Within r²SCAN+U, tetragonal ZnCrSi4O10 (space group P4/ncc) is found to have a ΔE_hull of 88 meV/atom and a density ρ of 3.36 g cm⁻³.